compound	symmetry	theory	result
Mn2Ge3O8	C2/m	r2SCAN+U	unit cell volume (Z = 2) 279.0 Å³; volume per atom 10.73 Å³
NbBr5	P-1	r2SCANh	unit cell volume 402.4 Å³; number of atoms in the cell 12
TiMo6S14Cl12	R-3m	r2SCAN+D4	unit cell volume (hexagonal axes) 2404 Å³; number of formula units Z 3; volume per atom 24.28 Å³
ScInN2	Pmn21	DFT-PBEsol	volume of the conventional unit cell 118.3 Å³; number of formula units Z 2; volume per atom 14.79 Å³
Mg17Si12	I-43m	DFT-r2SCAN	cell volume V 1059 Å³; number of atoms in the cell 58; volume per atom 18.26 Å³
In2Al2PSb2As	Pmm2	r2SCAN+D4	cell volume V 221.6 Å³; number of formula units Z 1
Na2PtC2	P-3m1	CHGNet 0.3.0+D3(BJ) (machine-learned potential)	unit-cell volume (5 atoms) 89.99 Å³
Sr3WO6	P21/c	DFT-r2SCAN	cell volume V 295.0 Å³; number of formula units Z 2; volume per atom 14.75 Å³
PtAl2	I4/mcm	PET-OMat-S (machine-learned potential)	unit cell volume 196.7 Å³; number of formula units Z 4
YInBi2	P4/mmm	r2SCAN+rVV10	conventional cell volume (Z = 1) 114.8 Å³
Mg2TiO4	Pbam	PET-MAD-S 1.6 (machine-learned potential)	cell volume V (Z = 2) 142.5 Å³; volume per atom 10.18 Å³
L12 LuPd3	-	DFT-PBEsol	cell volume V (Z = 1) 65.00 Å³
Na2PbS2	C2/c	DFT-r2SCAN	unit-cell volume (Z = 4) 500.6 Å³; volume per atom 25.03 Å³
B19 MoRh	-	DFT-PBEsol	unit cell volume 57.02 Å³; number of formula units Z 2
V2OS3	C2/m	r2SCAN+rVV10	volume of the unit cell 848.2 Å³; number of formula units Z 8
WSSe	P-6m2	GFN1-xTB (tight binding)	unit cell volume (Z = 4) 214.9 Å³